Calculated properties

B1 Ga1 Sb2 [P3m1] by PET-OMat-S (machine-learned potential) -> unit cell volume 95.33 Å³, number of formula units Z 1
C16H15BrN2O2 [Cc] by r2SCAN+rVV10 -> unit cell volume (144 atoms) 1348 Å³
As1 B2 P1 [R3m] by MACE-MPA-0 (machine-learned potential) -> conventional cell volume (hexagonal axes) 152.9 Å³, number of formula units Z 3
Bi1 In1 [P4/nmm] by PBEsol -> unit cell volume 116.8 Å³, number of formula units Z 2, volume per atom 29.20 Å³
zincblende InSb by PBE -> conventional cell volume (8 atoms) 290.1 Å³
S1 Sn1 [P4_2/mmc] by r2SCAN -> unit cell volume (4 atoms) 105.3 Å³, volume per atom 26.32 Å³
zabuyelite (Li2CO3) [C2/c] by rev-vdW-DF2 -> unit cell volume 235.0 Å³, number of formula units Z 4, volume per atom 9.790 Å³
F2 N4 Sc1 Y4 [P-3m1] by r2SCAN+rVV10 -> unit-cell volume (11 atoms) 150.6 Å³, volume per atom 13.69 Å³